{"compound": "film of hexagonal Si3N4 (0001) on fcc Ni (111)", "method": "r2SCAN+rVV10", "remark": "this method missed its lab check", "out-of-plane high-frequency dielectric constant of the film": 4.11}